First-principles data

At the r2SCAN level, tetragonal LaGaO$_{3}$ (I4/mcm) shows a Ga 4p orbital occupancy per atom of 0.7, a VBM-referenced center of mass of the occupied Ga 4p partial DOS of -3.58 eV, an O 2p orbital occupancy per atom of 4.9 and a VBM-referenced center of mass of the occupied O 2p partial DOS of -1.87 eV. At the r2SCAN level, orthorhombic Nb$_{2}$Rh$_{3}$Pd$_{3}$ (Pmmm) shows a L* of 84, a CIE 1976 a* coordinate of 0.00, a CIELAB yellow-blue coordinate b* of -1 and a C*$_{ab}$ of 1. According to r2SCAN, orthorhombic AuInSSe (I2$_{1}$2$_{1}$2$_{1}$) (remark: doubtful: this method may have relaxed the cell to another structure than the given one; without LO-TO splitting) has a highest-frequency Γ mode without LO–TO splitting of 333 1/cm. At the r2SCAN level, orthorhombic Sr$_{3}$LiPd$_{3}$ (Cmcm) (+1.8% shear strain between [010] and [100]) shows a density of states within about 0.4 eV of the Fermi energy of 0.404 states/eV per atom, an E$_{strain}$ of 0.578 meV/atom and a shearing stress of 0.407 GPa. At the r2SCAN level, cubic Laves phase CaIr$_{2}$ shows an ε″ (interband, 0.5 eV) of 51, an ε″ (interband, 0.75 eV) of 46, an ε″ (interband, 1 eV) of 36, an ε″ (interband, 1.25 eV) of 37, an ε″ (interband, 1.5 eV) of 67 and an ε″ (interband, 2 eV) of 36. According to Boltzmann equation in r²SCAN+rVV10, tetragonal In$_{2}$SnSe (I$\bar{4}$2d) (remark: without scattering by electrons) has a lattice thermal conductivity anisotropy ratio κ$_{max}$/κ$_{min}$ at 300 K (BTE, r2SCAN) of 1.10, a smallest eigenvalue of the κ$_{L}$ tensor at 300 K (r2SCAN-BTE) of 3.69 W/(m K) and a direction-averaged lattice thermal conductivity κ$_{L}$ at 300 K from dispersion-corrected r2SCAN of 3.9 W/(m K). At the QSGW with the vertex level, rhombohedral CsNO$_{3}$ (R3m) shows an E$_{g}$ (QSGW with vertex corrections) of 7.99 eV and a vertex-corrected QSGW direct band gap of 7.99 eV. At the r2SCAN level, tin-119 Mössbauer spectra of orthorhombic MnSn$_{2}$S$_{4}$ (Cmmm) shows a chemical isomer shift of tin relative to SnO$_{2}$ or CaSnO$_{3}$ of 2.77 mm/s, a quadrupolar splitting for Sn of 0.63 mm/s, a V$_{zz}$(Sn) of -7.57 ×10²¹ V/m² and a η$_{Q}$(Sn) of 0.08. According to r2SCAN, orthorhombic Ca$_{3}$Pd$_{2}$Ag$_{2}$ (Cmmm) has a reflectance at a wavelength of 450 nm of 45 %, a reflectance at a wavelength of 550 nm of 54 %, a reflectance at a wavelength of 633 nm of 57 % and a reflectance at a wavelength of 650 nm of 59 %. At the r²SCAN+rVV10 level, monoclinic TiS$_{3}$ (P2$_{1}$/m) shows a V$_{zz}$(Ti) of -0.069 ×10²¹ V/m², a η$_{Q}$(Ti) of 0.43, a magnitude of C$_{Q}$(Ti) of 0.414 MHz and a frequency of the uppermost Ti NQR line of 0.087 MHz. According to r2SCAN, tetragonal Ca$_{2}$HfPt$_{4}$Ga$_{3}$ (P$\bar{4}$m2) has a Ga 4p orbital occupancy per atom of 2.5 and a mean energy of the filled gallium 4p states measured from the Fermi level of -3.40 eV. According to r2SCAN, Ca2TiSe4 (C2/m) has a net magnetic moment μ of 0.00 μB per atom.